Simulation summary

Y2Fe2CP2 [C2/m, monoclinic]; r²SCAN + SOC; magnetic anisotropy constant: 0.70 MJ/m³; magnetic anisotropy energy: 0.24 meV per magnetic atom
MoPd4Au [Pmmm, orthorhombic]; r²SCAN; bulk modulus: 201 GPa
GaSiS3 [P-31m, trigonal], temp. 600 K; r²SCAN+rVV10; median free path (heat carriers): 26 nm; median speed (heat carriers): 3.1 km/s; median lifetime (heat carriers): 5.9 ps
Mg5Ga3 [Fmmm, orthorhombic]; r²SCAN; nearest neighbours (Mg–Ga): 2.93 Å
Rb2AsCl5 [I4mm, tetragonal]; r²SCAN+rVV10 shifted to the HSE06 gap; refractive index at 589 nm (across c): 1.95; refractive index at 589 nm (along c): 1.74
2H-MoS2 [P63/mmc], interstitial Fe; r²SCAN+rVV10 with HSE06 band edges; transition level above valence band (+2/+1): 0.10 eV; transition level below conduction band (+2/+1): 1.37 eV; transition level above valence band (+1/0): 0.84 eV; transition level below conduction band (+1/0): 0.64 eV; transition level above valence band (0/-1): 1.27 eV; transition level below conduction band (0/-1): 0.20 eV
Sc4Ru3Rh [I4/mmm, tetragonal]; r²SCAN; permittivity at 633 nm (ε1): 3.4; permittivity at 633 nm (ε2): 9.7
Rb2TlAlF6 [Fm-3m, cubic]; r²SCAN; nearest neighbours (Al–F): 1.81 Å; nearest neighbours (Tl–F): 2.63 Å; nearest neighbours (Rb–F): 3.17 Å
AgPbF6 [P-1, triclinic]; r²SCAN shifted to the HSE06 gap; refractive index at long wavelengths: 1.71; electronic permittivity: 2.94; refractive index at 589 nm: 1.79; birefringence at long wavelengths: 0.130; birefringence at 589 nm: 0.165; Abbe number: 8.4
Hf4C3N [Pm-3m, cubic]; r²SCAN; unscreened plasma energy of free electrons: 5.03 eV; interband onset: 0.36 eV; sunlight absorbed by an opaque piece: 53 %; daylight through a 10 nm film: 45 %; mean interband ε2 from 800 to 2500 nm: 13
NbVRu [P4/nmm, tetragonal]; r²SCAN; mean Bader basin volume (Nb): 16.8 Å³; mean Bader basin volume (V): 10.3 Å³; mean Bader basin volume (Ru): 18.0 Å³
K3Ga2As2 [Immm]; r²SCAN+rVV10; band centre from the Fermi level (filled shells, As 4s): -10.83 eV; electrons per atom (filled shells, As 4p): 4.1; band centre from the Fermi level (filled shells, As 4p): -2.56 eV
YPtAl2 [Cmcm, orthorhombic]; r²SCAN; energy of formation: -1.08 eV/atom
MnH2F6 [C2/c, monoclinic]; r²SCAN+U+rVV10; quadrupole coupling size (H): 0.252 MHz; highest NQR line (H): 0.190 MHz
ScGaAlN3 [P63mc, hexagonal], C dopant on a N site (next to 3 Al and 1 Sc), substituted fraction x = 1/18; r²SCAN; substitution energy: 3.97 eV
ScNbSnC [P63mc, hexagonal]; r²SCAN; elastic constant (C11): 244 GPa; elastic constant (C12): 75.2 GPa; elastic constant (C13): 81.1 GPa; elastic constant (C33): 249 GPa; elastic constant (C44): 88.6 GPa